Computed values

With DFT (r2SCAN), we obtain for tetragonal La4ScGa5 in P4/mmm, no. 123 a ΔE_f of -0.62 eV atom⁻¹.

With DFT (PBEsol), we obtain for a thin (11-20)-oriented layer of IrB (approx. thickness 14 Å, Rh instead of the outermost Ir) an avg. NN distance r_NN of 2.149 Å, an out-of-plane distance between the outermost atoms of 11.93 Å and a substituent–host nearest-neighbor distance in the film of 2.038 Å.

Calculations on the 121Sb Mössbauer resonance in monoclinic Ba6Sb2PI3 in C2/m, no. 12 with r²SCAN+rVV10 yield an antimony isomer shift referenced to InSb of 1.16 mm/s, a Sb quadrupole interaction eQV_zz of -2.06 mm/s, an electric field gradient V_zz at Sb of 4.71 ×10²¹ V/m² and a quadrupole asymmetry parameter for antimony of 0.00.

With DFT (r2SCAN), we obtain for monoclinic ScTi4Se8 in C2, no. 5 a C46 of -5.9 GPa.

Calculations on LiLaAmSbO6 in P-1 with hybrid DFT (HSE06) yield a theoretical VBM–CBM gap of 3.16 eV.

Calculations on monoclinic K3TiCl6 in P21/c, no. 14 with r²SCAN+U+rVV10 yield an effective mass of electrons of 13.00 mₑ.

Calculations on monoclinic NaV2Br8 in C2/m, no. 12 with r²SCAN+U+rVV10 yield an on-site magnetic moment m_V of 1.48 μ_B.

Calculations on tetragonal Cu4As in I4/m, no. 87 (-2.4% strain applied along the [110] axis) with PET-OMAD-S (machine-learned potential) yield a lowest optical phonon frequency at Γ (imaginary shown as negative) of 105.7 cm⁻¹.

Calculations on Sb2S3 in R-3m with r²SCAN + SOC (remark: The undoped crystal's own electrons and holes change the coefficient by 10 μV/K or more up to 10¹⁸ per cm³ at 600 K and up to 10¹⁹ at 900 K, and the second set's often at heavier doping and lower temperature too. Those values hang on the gap, and on giving electrons and holes the same relaxation time. r2SCAN usually makes a gap too narrow. HSE06 gives these bands a gap of 0.70 eV) yield a ratio of a-axis electrical conductivity to relaxation time at 300 K without doping of 0.00019 ×10¹⁸ per Ω m s, a ratio of a-axis electrical conductivity to relaxation time at 600 K without doping of 0.072 ×10¹⁸ per Ω m s, a ratio of a-axis electrical conductivity to relaxation time at 900 K without doping of 0.69 ×10¹⁸ per Ω m s, a σ_c/τ (undoped, 300 K) of 6.9e-05 ×10¹⁸ per Ω m s, a σ_c/τ (undoped, 600 K) of 0.023 ×10¹⁸ per Ω m s and a σ_c/τ (undoped, 900 K) of 0.21 ×10¹⁸ per Ω m s.

With DFT (r2SCAN), we obtain for CaLa2YS4 in P2/m a ratio of absorption cross-section to particle volume for a small sphere suspended in water at wavelengths of 400 to 700 nm of 35 μm²/μm³ and a ratio of absorption cross-section to particle volume for a small sphere suspended in water at wavelengths of 700 to 1350 nm of 22 μm²/μm³.

With DFT (PBEsol), we obtain for rhombohedral Ti2CSn in R-3m, no. 166 a phonon contribution to the basal-plane electrical resistivity at 300 K of 15.57 μΩ·cm, a c-axis resistivity due to electron-phonon scattering at 300 K of 33.20 μΩ·cm, a λ_e-ph of 0.333 and an electron mean free path at 300 K of 6.855 nm.

With r²SCAN+rVV10, we obtain for the cubic GaP(100)/defect chalcopyrite ZnAl2Se4(100) interface an interface separation energy of 2.27 J m-2, a minimum atom–atom distance between film and substrate of 2.29 Å and an interfacial dipole of 0.0152 eV.